compound & symmetry & system & theory & remark & computed band gap E$_g$ [eV] \\
\hline
ordered Rb$_{0.5}$K$_{0.5}$F$_3$ & C2/m & - & HSE06 & - & 2.77 \\
YSi$_2$TaSe$_8$ & I$\bar{4}$m2 & - & r2SCAN+D3(BJ) & - & 0.60 \\
TlCrGeCl$_6$ & P312 & - & HSE06 & - & 2.56 \\
SrSbO$_2$F & P2$_1$/m & - & HSE06 & - & 3.97 \\
Ra$_3$CaSn$_2$O$_6$ & P$\bar{3}$m1 & - & r²SCAN & - & 2.14 \\
C$_{14}$H$_{15}$NO & P$\bar{1}$ & - & HSE06 & - & 4.66 \\
ordered Mg$_{0.5}$Cd$_{0.5}$S & I$\bar{4}$2d & - & HSE06 & - & 3.22 \\
antiperovskite Sr$_3$GeO & Pnma & (001) biaxial strain, ε = -0.75% & r²SCAN & - & 0.62 \\
Sr3AgZr4(AsO4)8 & P1 & - & r2SCANh & - & 1.49 \\
RhGa$_2$Al$_6$ & P$\bar{6}$2m & - & mBEEF & - & 0.00 \\
Zr$_4$RuRh$_3$ & Amm2 & - & LDA & - & 0.00 \\
LiPbHoSe$_3$ & Pnma & - & HSE06 & 4f levels left out & 2.57 \\
TiSiO$_4$ & I$\bar{4}$ & - & HSE06 & - & 5.91 \\
HfNbSb & I4/mmm & - & r²SCAN & - & 0.00 \\
TiRh$_5$ & Cmmm & under 15 GPa & HSE06 & - & 0.00 \\
LiTlCe$_2$Br$_8$ & P2/m & - & HSE06 & - & 3.82 \\